DFT (PBE) gives orthorhombic Ti4Ta5HfSi6 (Amm2, #38) a unit-cell volume (32 atoms) of 505.1 Å³.
MACE-MPA-0 (machine-learned potential) predicts that orthorhombic ZnMg2O3 (Immm, #71) has a unit-cell volume (Z = 2) of 117.7 Å³.
MACE-MPA-0 (machine-learned potential) predicts that L12 lanthanum tristannide has a unit-cell volume of 110.6 Å³ and a number of formula units Z of 1.
DFT (PBEsol) gives monoclinic ordered Sn0.75Ge0.25O2 (P2/m, #10) a unit-cell volume of 138.0 Å³, a number of atoms in the cell of 12 and a volume per atom of 11.50 Å³.
DFT (r2SCAN) predicts that orthorhombic Zn2CaO3 (Immm, #71) has a unit-cell volume of 138.7 Å³ and a number of atoms in the cell of 12.
DFT (r2SCAN) predicts that rhombohedral Ni7Ti3B2 (R-3m, #166) has a unit-cell volume (hexagonal axes, 36 atoms) of 400.7 Å³.
DFT (r2SCAN) predicts that MnFe3Ni2 (P4mm) (remark: doubtful: it relaxed to a cell whose proportions differ from the given one's by over 8%) has a unit-cell volume (6 atoms) of 72.00 Å³.
r²SCAN+U gives rhombohedral Cr3NiO6 (R-3, #148) a unit-cell volume (hexagonal axes) of 579.0 Å³, a number of formula units Z of 6 and a volume per atom of 9.650 Å³.
DFT (r2SCAN) gives Cr3Si-type PtTi3 a unit-cell volume of 128.6 Å³, a number of formula units Z of 2 and a volume per atom of 16.07 Å³.
vdW-DF3-opt1 gives tetragonal Ga2S2Te (I41md, #109) a unit-cell volume of 503.8 Å³, a number of atoms in the cell of 20 and a volume per atom of 25.19 Å³.
DFT (PBEsol) gives trigonal ZrTl2F6 (P-3m1, #164) a unit-cell volume (Z = 1) of 153.8 Å³.
DFT (r2SCAN) gives beta1-ZnNi a unit-cell volume of 23.12 Å³, a number of atoms in the cell of 2 and a volume per atom of 11.56 Å³.
DFT (r2SCAN) gives NaMgCuF6 (P312) a unit-cell volume of 109.8 Å³ and a number of formula units Z of 1.
DFT (PBEsol) predicts that tetragonal Os2LaSi2 (I4/mmm, #139) has a unit-cell volume of 174.7 Å³ and a number of atoms in the cell of 10.
hybrid DFT (HSE06) gives orthorhombic RuZr2Si2 (Immm, #71) a unit-cell volume (10 atoms) of 165.5 Å³.
r²SCAN+D4 predicts that EuIrGe3 (I4mm) has a unit-cell volume of 194.9 Å³, a number of formula units Z of 2 and a volume per atom of 19.49 Å³.
DFT (r2SCAN) gives orthorhombic PdMn3 (Pmmm, #47) a unit-cell volume (4 atoms) of 58.96 Å³.
DFT (r2SCAN) gives orthorhombic Ag3PS4 (silver tetrathiophosphate) (Pmn21, #31) a unit-cell volume (Z = 2) of 340.9 Å³ and a volume per atom of 21.31 Å³.
r²SCAN+rVV10 predicts that rhombohedral Zn3CdSTe3 (R3m, #160) has a unit-cell volume (hexagonal axes) of 653.3 Å³ and a number of formula units Z of 3.
PET-OMAD-S (machine-learned potential) predicts that orthorhombic BiSnCdSb (I212121, #24) has a unit-cell volume of 570.3 Å³ and a number of atoms in the cell of 16.
MACE-MPA-0 (machine-learned potential) gives orthorhombic NbScBa2O6 (Amm2, #38) a unit-cell volume of 294.2 Å³ and a number of atoms in the cell of 20.
SevenNet-l3i5 (machine-learned potential) predicts that Na2SrTa2Te7 (I4/mmm) has a unit-cell volume (24 atoms) of 836.4 Å³ and a volume per atom of 34.85 Å³.
MACE-MPA-0 (machine-learned potential) gives rock salt yttrium bismuthide a unit-cell volume of 256.0 Å³ and a number of formula units Z of 4.
hybrid DFT (HSE06) gives orthorhombic ZnCd2Se2S (Imm2, #44) a unit-cell volume of 308.2 Å³ and a number of formula units Z of 2.